{"formula": "tetragonal SnSF₂", "sg": "P4/nmm", "xc": "r2SCAN+rVV10", "density [g/cm³]": 3.90, "energy above competing phases [meV/atom]": 73, "cohesive energy [eV/atom]": 3.90}
{"formula": "hexagonal Al₃CuLa₃Ge₂", "sg": "P-62m", "xc": "DFT-r2SCAN", "density [g/cm³]": 5.748, "mean distance to the nearest neighbour [Å]": 2.850, "lattice constant a [Å]": 7.345, "lattice constant c [Å]": 4.367, "mean distance from the Cu site to its 9 nearest neighbours [Å]": 2.798}
{"formula": "rhombohedral InCd₃Mg₃", "sg": "R3", "xc": "DFT-r2SCAN", "density [g/cm³]": 5.69, "energy above competing phases [meV/atom]": 42, "states at Fermi level [per eV per atom]": 0.33}
{"formula": "monoclinic Nb₂ScZnN₅", "sg": "P2/m", "xc": "r2SCAN+rVV10", "density [g/cm³]": 5.35, "energy above competing phases [meV/atom]": 67, "cohesive energy [eV/atom]": 6.02}
{"formula": "tetragonal Rh₃Hf₂Sc", "sg": "P4/mmm", "xc": "DFT-r2SCAN", "density [g/cm³]": 11.5}
{"formula": "Mg4MnRh6P6", "sg": "Im-3m", "xc": "DFT-r2SCAN", "density [g/cm³]": 6.31, "cohesive energy [eV/atom]": 4.50, "states at Fermi level [per eV per atom]": 0.317}
{"formula": "cubic zinc sulfide", "xc": "DFT-r2SCAN", "density [g/cm³]": 4.13, "energy above competing phases [meV/atom]": -601, "cohesive energy [eV/atom]": 3.18, "experiment": "density = 4.088 g/cm³ (sphalerite, at STP), cohesive energy = 609 kJ/mol (zinc blende)"}
{"formula": "Ba2Ga5Sn3", "sg": "P-4m2", "xc": "DFT-r2SCAN", "density [g/cm³]": 6.15}